Crystal  Space group  Theory  Isochoric heat capacity (50 K) [J/(mol K)]  Isochoric heat capacity (100 K) [J/(mol K)]  Isochoric heat capacity (200 K) [J/(mol K)]  Isochoric heat capacity (298 K) [J/(mol K)]  Isochoric heat capacity (600 K) [J/(mol K)]  Isochoric heat capacity (1000 K) [J/(mol K)]  measured
Sr2GaNbO6  C2/m  r²SCAN  35  93  165  200  234  244  -
Lu3AlO6  R-3  r²SCAN  29  75  151  192  232  243  -
monoclinic BiIrO4  C2/c  r²SCAN  23.4  52.2  94.2  116.4  139.2  145.8  -
rhombohedral dysprosium oxide fluoride (DyOF)  -  r²SCAN  10.5  28.5  51.6  62.1  71.1  73.5  -
filled skutterudite BaGe12Pt4  -  r²SCAN  156  304  388  406  420  422  -
thorutite (thorium titanate) (ThTi2O6)  -  r²SCAN  26.1  67.5  135.0  171.0  207.9  217.8  -
cubic C6V23  Fm-3m  r²SCAN  58  244  487  592  684  710  -
tetragonal Ba2HfN4Zr  P4mm  r²SCAN  45.6  90.4  140.0  164.0  188.8  195.2  -
CuMnHfS4  Imma  r²SCAN  42.7  95.2  144.2  159.6  170.8  172.9  -
AlGeTe  R-3m  r²SCAN+rVV10  24.3  43.5  62.1  68.4  73.2  74.1  -
monoclinic caesium hydrogen sulphate (CsHSO4)  -  r²SCAN  46.9  66.5  88.9  107.1  140.7  157.5  -
tetragonal BiGa2Se4  P4/nnc  r²SCAN+rVV10  68.6  121.8  156.8  165.9  172.2  173.6  -
tetragonal dipotassium tetrachloroplatinate (K2PtCl4)  P4/mmm  r²SCAN+rVV10  65.8  117.6  154.0  164.5  172.2  173.6  heat capacity = 180.2 J/(mol K) (298 K)
orthorhombic Cs4H10Mg3  Cmce  r²SCAN  90  136  197  253  354  394  -
Ba6PtS5  C2/m  r²SCAN+rVV10  134  228  277  289  296  299  -
trigonal B2BiFO4  P32  r²SCAN  22.4  48.0  87.2  118.4  168.0  186.4  -